Nd on Hg's site in MgHg2Se3 (Imm2) (in the growth that favours it most) was studied in r2SCAN+rVV10 with HSE06 band edges, where its defect formation energy at mid-gap equals 0.84 eV.
NiTi2O10P2 (P2_1/c) was studied in r2SCAN+U, where its m_e* (DOS) equals 6.0 m0, its electron effective density of states (Nc) at 300 K equals 3.7e+20 cm⁻³, its energy separation to the next conduction band of the same spin equals 0.00 eV, its separation between the spin-up and spin-down conduction band minima equals 0.01 eV, its hole eff. mass equals 7.2 m0 and its hole DOS mass m_dh equals 7.8 m0.
Sn2Ga3Fe5 (Cmcm) was studied in r2SCAN meta-GGA, where its product of resistivity and electron mean free path along the least favourable axis equals 22.3 ×10⁻¹⁶ Ω m² and its charge-current spin polarization P_j equals 69 %.
Within r2SCAN+rVV10, PtSe2F (P-1) is found to have an energy per unit area required to peel a layer from the bulk of 24.0 meV/Å^2, an exfoliation energy per atom of 74 meV/atom and a depth of the monolayer valence band maximum below the vacuum level of 6.71 eV.
Within MN12-SX, Pt4ZrS7Se3 (P3m1) (under biaxial strain of +1.6% in the (0001) plane) is found to have a computed minimum direct band gap of 1.131 eV.
Within PET-OMat-S (machine-learned potential), Ba4SbTe2I (P2) is found to have a ΔE_f of -1.62 eV atom⁻¹.
Within r2SCAN meta-GGA, BaAgAu2Zn2 (P-3m1) is found to have a density of states at the Fermi energy including spin-orbit interaction of 0.27 per eV per atom.
Within r2SCAN+rVV10, C4H4Al2Br6N2 (P2_1/c) is found to have an average Bader charge of Al of 2.39 e, an average Bader charge of C of 0.56 e, an average Bader charge of N of -1.48 e, an average Bader charge of H of 0.17 e and an average Bader charge of Br of -0.78 e.
Zn3Cd2SSe4 (Cm) was studied in r2SCAN meta-GGA, where its ΔE_f equals -0.82 eV atom⁻¹.
MgCo3O13P3 (P-1) was studied in r2SCAN+U, where its m_e* (DOS) equals 15 m0, its electron effective density of states (Nc) at 300 K equals 1.4e+21 cm⁻³, its energy separation to the next conduction band of the same spin equals 0.21 eV, its hole eff. mass equals 13 m0, its hole DOS mass m_dh equals 10 m0 and its effective density of states in the valence band at 300 K equals 8.4e+20 cm⁻³.
N-type conduction in C6H6CaCl2N2O (Pc) was studied in HSE06 + spin-orbit coupling, where its maximum power factor per unit relaxation time (PF/τ) at 300 K equals 5.6 ×10¹⁰ W/(m K² s), its maximum power factor per unit relaxation time (PF/τ) at 600 K equals 7.8 ×10¹⁰ W/(m K² s) and its maximum power factor per unit relaxation time (PF/τ) at 900 K equals 8.1 ×10¹⁰ W/(m K² s).
Hydrogen at an interstitial site (H_i) in GaAg2YS4 (P1) (at the defect's most favorable μ limit) was studied in r2SCAN with HSE06 band edges, where its defect formation energy at mid-gap equals 1.06 eV.